Formula, Space group, Functional, Result
cubic Nb3W5, Im-3m, r2SCAN+rVV10, mean atomic volume 16.4 Å3/atom
monoclinic CuCdAlTe3, Cm, HSE06, maximum directional lattice thermal conductivity κ_lat at room temperature (BTE with HSE06 force constants) 5.81 W/(m·K)